Calculated properties

Zn2TeSe [I-42d, #122] by a thermal average over PBEsol's bands (fitted to HSE06's, with spin-orbit coupling) => valence-band conductivity effective mass based on HSE06 bands 0.581 m0